DFT results

compound & space group & method & result \\
\hline
MoH$_2$Br$_8$ & C2/m & r2SCAN+rVV10 & heat of formation -0.4 eV atom⁻¹ \\
KCrO2 & Cmcm & r2SCAN & highest Γ-point phonon frequency of the simulation cell 610.7 cm^-1; largest atomic spin magnetic moment 2.584 Bohr magnetons \\